{"compound": "hexagonal InZnGd", "space_group": "No. 194", "method": "DFT (r2SCAN)", "unscreened intraband plasma energy [eV]": 4.25, "minimum unscreened plasma energy over polarizations [eV]": 3.52, "first (lowest) plasmon energy [eV]": 12.87, "solar absorptance αs (opaque) [%]": 47, "luminous transmittance T_lum for a 10 nm thin film [%]": 27, "spectral width of the hyperbolic regime [eV]": 0.07}
{"compound": "tetragonal RhCoTi4", "space_group": "No. 123", "method": "DFT (r2SCAN)", "unscreened intraband plasma energy [eV]": 3.60, "minimum unscreened plasma energy over polarizations [eV]": 2.05, "first (lowest) plasmon energy [eV]": 11.63, "solar absorptance αs (opaque) [%]": 41, "luminous transmittance T_lum for a 10 nm thin film [%]": 16, "spectral width of the hyperbolic regime [eV]": 0.00}
{"compound": "trigonal La3Sb2Te", "space_group": "No. 164", "method": "r²SCAN+rVV10", "unscreened intraband plasma energy [eV]": 3.39, "minimum unscreened plasma energy over polarizations [eV]": 3.28, "first (lowest) plasmon energy [eV]": 1.02, "above-plasmon transparency window width [eV]": 0.39, "solar absorptance αs (opaque) [%]": 64, "luminous transmittance T_lum for a 10 nm thin film [%]": 42}
{"compound": "cubic Al3Ni20B6", "space_group": "No. 225", "method": "DFT (r2SCAN)", "unscreened intraband plasma energy [eV]": 2.97, "first (lowest) plasmon energy [eV]": 12.75, "−Re(ε)/Im(ε) at a wavelength of 633 nm": 0.25, "solar absorptance αs (opaque) [%]": 39, "luminous transmittance T_lum for a 10 nm thin film [%]": 29, "average interband ε₂ between 800 and 2500 nm": 55}